CoNiSi2 (Pmc2_1) / PET-OMat-S (machine-learned potential) / cell volume V (Z = 2): 95.34 Å³ / volume per atom: 11.92 Å³
Co2AgAl3 (P3m1) / PBEsol / unit-cell volume (Z = 1): 84.32 Å³
VGeSi (F222) / MACE-MPA-0 (machine-learned potential) / unit cell volume: 325.7 Å³ / number of formula units Z: 8 / volume per atom: 13.57 Å³
ZrSSe (P-3m1) / r2SCAN+D3(BJ) / unit-cell volume: 144.7 Å³ / number of formula units Z: 2
Ba2InNbO6 (Fm-3m) / r2SCAN / unit cell volume (40 atoms): 573.2 Å³
In4SbPBi2 (I-4) / vdW-DF2 / unit cell volume: 620.2 Å³ / number of formula units Z: 2
Ac3LuO6 (Cm) / HSE06 / unit cell volume (Z = 2): 347.7 Å³
CuBeAlSi2S7 (P3_1) / r2SCAN / cell volume V (36 atoms): 767.5 Å³ / volume per atom: 21.32 Å³